Ziman's formula (on r²SCAN's electron-phonon coupling, with PBEsol's spin-orbit correction) gives BaTa7O9 in P4/mmm a rise of the phonon-limited resistivity with temperature at 300 K of 0.397 % per K.